Simulation summary

According to DFT-HSE06, an O substitutional on N in MgB<sub>9</sub>N (space group R-3m) (remark: further charges may be stable) has a (+/0) CTL above the VBM of 2.34 eV and a (+/0) CTL below the CBM of 0.03 eV. At the r²SCAN with HSE06 band edges level, a Sb substitutional on Sn in chalcopyrite SnBeP<sub>2</sub> shows a (+/0) CTL above the VBM of 1.22 eV, a (+/0) CTL below the CBM of 0.42 eV, a (0/-) CTL above the VBM of 1.49 eV and a (0/-) CTL below the CBM of 0.15 eV.